Simulation summary

Formula & Space group & Theory & Absorptive part ε$_{2}$ of the interband dielectric function averaged from 800 to 2500 nm \\
\hline
Y8As3S4 & C2/m & r2SCAN meta-GGA & 25 \\
Pt$_{3}$PdZr$_{4}$ & Pm & r2SCAN meta-GGA & 33 \\
CuCa$_{3}$Si$_{3}$ & C2/m & r2SCAN meta-GGA & 10 \\
Ni$_{2}$TaB$_{4}$ & Immm & r2SCAN meta-GGA & 23 \\
GaPtRuMg & Pmmm & r2SCAN meta-GGA & 22 \\
AlInZrMg & Pmmm & r2SCAN meta-GGA & 17 \\
CuHfGe & Pnma & r2SCAN meta-GGA & 27 \\
SnZn$_{5}$La$_{2}$ & Cmcm & r2SCAN meta-GGA & 35 \\
Ba5PdAu4 & P4/mmm & r2SCAN meta-GGA & 7.8 \\
Pt5Cu & C2/m & r2SCAN meta-GGA & 76 \\
AlAuSc$_{2}$ & P4/mmm & r2SCAN meta-GGA & 29 \\
TcBe8Al3 & P3m1 & r2SCAN meta-GGA & 41 \\
Ag$_{5}$F$_{2}$ & C2/m & r2SCAN meta-GGA & 6.2 \\
Sn$_{2}$Au$_{15}$Ca$_{2}$ & R$\bar{3}$m & r2SCAN meta-GGA & 43 \\
La$_{4}$BaSb$_{5}$ & Immm & r²SCAN+rVV10 & 9.3 \\
Co$_{2}$BaSi$_{2}$ & I4/mmm & r2SCAN meta-GGA & 25 \\